Calculated properties

TiS2 in P-3m1 by r²SCAN+rVV10 → unit cell volume 57.82 Å³, number of atoms in the cell 3
NbPtAu in P4/nmm by r²SCAN → unit cell volume 199.9 Å³, number of atoms in the cell 12
Nb$_3$Te$_4$ in P6$_3$/m by PET-OMat-S (machine-learned potential) → unit cell volume (Z = 2) 373.0 Å³, volume per atom 26.64 Å³
Heusler Ni2MnSn in Fm-3m by SevenNet-0 (machine-learned potential) → unit cell volume (16 atoms) 221.6 Å³
HfZrO4 in Pmn21 by SevenNet-l3i5 (machine-learned potential) → unit cell volume (12 atoms) 156.4 Å³, volume per atom 13.03 Å³
YMnB$_2$ in Pnma by r²SCAN → unit cell volume (Z = 4) 199.4 Å³, volume per atom 12.46 Å³
Cd2SSe in P4/mmm by GGA-PBEsol → unit cell volume 84.33 Å³, number of formula units Z 1
NaV$_4$O$_8$ in Pm by r²SCAN+U → unit cell volume 136.1 Å³, number of formula units Z 1, volume per atom 10.47 Å³
CsAgBr$_2$Cl in I4/mmm by GGA-PBEsol → unit cell volume (Z = 4) 593.3 Å³
Cd2Pb2P3Sb in C2 by r²SCAN+rVV10 → unit cell volume 460.2 Å³, number of atoms in the cell 16
TaW3 in Immm by r²SCAN → unit cell volume 130.6 Å³, number of formula units Z 2
Sc$_2$NiAg in P4/mmm by r²SCAN → unit cell volume 70.95 Å³, number of formula units Z 1, volume per atom 17.74 Å³